r2SCANh run on lithium cadmium borate [P1̄, no. 2] finished: total magnetic moment = 0.00 μB per formula unit
r2SCAN+U run on Mn6O7F5 [Cm] finished: total magnetic moment = 0.00 μB per formula unit
PBEsol+SOC run on Y₂CoNi₄Sn₃ [P4̄m2, no. 115] (remark: doubtful; another spin order may be lower) finished: total magnetic moment = 2.05 μB per formula unit
DFT-PBEsol run on NaPaO₃ [R3̄, no. 148] finished: total magnetic moment = 0.00 μB per formula unit
r2SCAN+rVV10 run on CuInGaPSe₂ [Imm2, no. 44] finished: total magnetic moment = 0.00 μB per formula unit
r2SCAN+U run on SnMoF₅ [C2/c, no. 15] finished: total magnetic moment = 0.00 μB per formula unit
LDA+SOC run on UNiAs₂ [P4/nmm, no. 129] (remark: not the ground state) finished: total magnetic moment = 0.88 μB per formula unit
DFT-PBEsol run on Hf5Tc3O [P4/mmm] finished: total magnetic moment = 0.00 μB per formula unit
DFT-PBEsol run on TiFeNi₂ [I4/mmm, no. 139] (remark: another spin order may be lower) finished: total magnetic moment = 2.23 μB per formula unit
DFT-r2SCAN run on Li₂PtAl [F4̄3m, no. 216] finished: total magnetic moment = 0.00 μB per formula unit
r2SCAN-L run on Mn₂FeMoO₆ [R3, no. 146] (remark: doubtful) finished: total magnetic moment = 9.86 μB per formula unit
r2SCAN+rVV10 run on AlSeI [P2₁/m, no. 11] finished: total magnetic moment = 0.00 μB per formula unit
DFT-PBE run on LaP [P63/mmc] finished: total magnetic moment = 0.00 μB per formula unit
AM05 run on Sc₂MnNi₂Sn [P3̄m1, no. 164] (remark: another spin order may be lower) finished: total magnetic moment = 3.73 μB per formula unit
DFT-r2SCAN run on Co₃O₂F₄ [P4₂/mnm, no. 136] finished: total magnetic moment = 0.00 μB per formula unit
DFT-HSE06 run on InTiTaO₆ [P4₂nm, no. 102] finished: total magnetic moment = 0.00 μB per formula unit
r2SCAN+rVV10 run on CuTiF₄ [P2₁/c, no. 14] (remark: the magnetic order is undecided) finished: total magnetic moment = 1.00 μB per formula unit
DFT-r2SCAN run on Cu₃O₄ [P2₁/c, no. 14] (remark: the magnetic order is undecided) finished: total magnetic moment = 0.78 μB per formula unit
r2SCAN+rVV10 run on cesium hexabromoselenate(IV) [Fm3̄m, no. 225] finished: total magnetic moment = 0.00 μB per formula unit
rev-vdW-DF2 run on HfSeBr₂ [C2/m, no. 12] finished: total magnetic moment = 0.00 μB per formula unit
DFT-r2SCAN run on Mg₂GeSiP₄ [I4̄, no. 82] finished: total magnetic moment = 0.00 μB per formula unit
DFT-r2SCAN run on Mg₃Ru₂Ag [P4/mmm, no. 123] (remark: another spin order may be lower) finished: total magnetic moment = 1.88 μB per formula unit
revPBE run on gamma titanium monoaluminide finished: total magnetic moment = 0.00 μB per formula unit
HSE06+D3 run on strontium nitride chloride [R3̄m, no. 166] finished: total magnetic moment = 0.00 μB per formula unit